crystal, symmetry, functional, result
Co₂FeCu₇, "Pm, No. 6", PET-OMat-S (machine-learned potential), conventional cell volume (10 atoms) 116.1 Å³
ZrW₂C₃, "Immm, No. 71", DFT (PBEsol), conventional cell volume 131.0 Å³; number of atoms in the cell 12
Hf₃Ti₅In₂, "C2, No. 5", PET-OMAD-S (machine-learned potential), conventional cell volume 381.2 Å³; number of formula units Z 2
RbGdFeO₃, "P2₁/m, No. 11", r2SCAN+U, conventional cell volume 213.7 Å³; number of formula units Z 2